Computed values

Crystal, Symmetry, Functional, Remark, Result
Si3P4, P21/m, DFT (r2SCAN), -, total magnetic moment per formula unit 0.00 μB
Fe3Bi, #221, DFT (r2SCAN), -, total magnetic moment per formula unit 8.58 μB
kagome-staircase nickel orthovanadate, -, PBE0, -, total spin moment 2.00 μB/formula unit
V2AsSe2, #12, r²SCAN+rVV10, -, magnetic moment per formula unit 0.00 μB
zirconium tungstate, #164, DFT (r2SCAN), -, net magnetic moment 0.00 μB/formula unit
Pd5Cd4Si, #123, DFT-PBEsol, -, total magnetic moment 0.00 μB/formula unit
Sr-122, #139, BEEF-vdW, in its own antiferromagnetic order, net moment 0.00 μB/formula unit
AgMnTiO4, #62, PBE+U, another spin order may be lower, magnetic moment 4.00 μB per formula unit